Formula & Symmetry & Theory & Cell volume [Å³] & Number of atoms in the cell \\
\hline
KTlH2Br4 & I422, tetragonal & PET-MAD-S 1.6 (machine-learned potential) & 448.0 & 16 \\